Calculations on Co1 Ge1 La1 in No. 109 with r²SCAN yield a maximum magnetic moment on an individual atom of 1.58 μ_B, a μ_0M_s of 0.00 T, an abs(P(EF)) of 0.00 % and an energy of the lowest non-ferromagnetic order relative to the ferromagnetic state of -57 meV per magnetic atom.
Calculations on anti-ThCr2Si2-type Gd2BiO2 with r²SCAN yield a maximum magnetic moment on an individual atom of 6.85 μ_B, a μ_0M_s of 0.00 T, an abs(P(EF)) of 0.00 % and an energy of the lowest non-ferromagnetic order relative to the ferromagnetic state of -8 meV per magnetic atom.
With r²SCAN, we obtain for NdRu2O5 in Pnma (remark: 4f moments left out; the magnetic order is undecided) a maximum magnetic moment on an individual atom of 0.82 μ_B and an energy of the lowest non-ferromagnetic order relative to the ferromagnetic state of -4 meV per magnetic atom.
With r²SCAN, we obtain for F4 Nb2 O1 in No. 229 (remark: the magnetic order is undecided) a maximum magnetic moment on an individual atom of 0.10 μ_B, a μ_0M_s of 0.06 T and an abs(P(EF)) of 27 %.
Calculations on NH4CrCl3 in Cc with r2SCAN+rVV10 yield a maximum magnetic moment on an individual atom of 3.41 μ_B, a μ_0M_s of 0.00 T and an energy of the lowest non-ferromagnetic order relative to the ferromagnetic state of -23.8 meV per magnetic atom.
Calculations on Gd1 Mg1 O4 Sc1 in No. 62 with r²SCAN (remark: the magnetic order is undecided) yield a maximum magnetic moment on an individual atom of 6.87 μ_B, a μ_0M_s of 0.00 T and an energy of the lowest non-ferromagnetic order relative to the ferromagnetic state of 0.0 meV per magnetic atom.
With r2SCAN+U, we obtain for Cu2 Fe1 O7 Rh3 in No. 2 a maximum magnetic moment on an individual atom of 3.72 μ_B, a μ_0M_s of 0.00 T and an energy of the lowest non-ferromagnetic order relative to the ferromagnetic state of -143 meV per magnetic atom.
Calculations on Mg1 Rh2 Sb1 in No. 225 with r2SCAN+rVV10 yield a maximum magnetic moment on an individual atom of 0.39 μ_B, a μ_0M_s of 0.15 T, an abs(P(EF)) of 0.00 % and an energy of the lowest non-ferromagnetic order relative to the ferromagnetic state of 11.1 meV per magnetic atom.